DFT results

RbSrAlF6 (Imma)
functional: DFT (r2SCAN)
rubidium 4p occupation number per atom: 6.0
DOS-weighted average of E − E_VBM over occupied Rb 4p states: -6.56 eV
aluminum 3p occupation number per atom: 0.5
DOS-weighted average of E − E_VBM over occupied Al 3p states: -3.18 eV
fluorine 2p occupation number per atom: 5.7
DOS-weighted average of E − E_VBM over occupied F 2p states: -1.40 eV

Li4Cd2Sn (R-3m)
functional: DFT (r2SCAN)
Cd 4d partial density of states at the Fermi level per eV per Cd atom: 0.004
Sn 5s partial density of states at the Fermi level per eV per Sn atom: 0.010
Sn 5p partial density of states at the Fermi level per eV per Sn atom: 0.57

Tb3WO6(BO3) (P63), B vacancy, in the growth that favours it most
functional: r2SCAN with HSE06 band edges
remark: further charges may be stable
defect formation energy E^f for a mid-gap Fermi level: 3.17 eV

Ti5Ta5Si6 (Amm2)
functional: DFT (r2SCAN)
bare conduction-electron plasma energy Ep: 2.42 eV
lowest bare plasma energy over all polarisations: 1.74 eV
lowest volume plasmon energy Ep: 19.93 eV
absorptance averaged over the solar spectrum in the opaque limit: 45 %
visible light transmission (VLT) through a 10 nm film: 19 %
spectral extent of optical hyperbolicity: 0.00 eV